Computed values

r2SCAN+rVV10 predicts that GeO2(10-11) [P3121] on top of Fe(110) [Im-3m] (remark: carriers leaked into the film; an idealized interface; this method failed its lab check) has an inverse interface capacitance with frozen ions of -3.2 m²/F and an added equivalent oxide thickness with frozen ions of -1.1 Å.
r2SCAN+rVV10 predicts that Ca(OH)2(0001) [P-3m1] on top of Mo(110) [Im-3m] (remark: carriers leaked into the film; an idealized interface; this method failed its lab check) has an inverse interface capacitance with frozen ions of -2.0 m²/F and an added equivalent oxide thickness with frozen ions of -0.7 Å.
r2SCAN+rVV10 predicts that Zr3GeO8(001) [I-42m] on top of TaC(100) [Fm-3m] (remark: an idealized interface; this method failed its lab check) has an inverse interface capacitance with frozen ions of -0.7 m²/F and an added equivalent oxide thickness with frozen ions of -0.2 Å.
r2SCAN+rVV10 gives La2O3(0001) [P-3m1] on top of Ta(111) [Im-3m] (remark: an idealized interface; this method failed its lab check) an inverse interface capacitance with frozen ions of -2.3 m²/F and an added equivalent oxide thickness with frozen ions of -0.8 Å.